Computed values

1. Li₂EuGeS₄ (#121): r2SCAN TDDFT absorption depth at 30.4 nm 67.0 nm, TDDFT absorption depth at 58.4 nm 20.7 nm, R(30.4 nm) from TDDFT 0.29 %, R(58.4 nm) from TDDFT 4.6 %, absorption length ratio L_abs(30.4 nm)/L_abs(58.4 nm) 3.2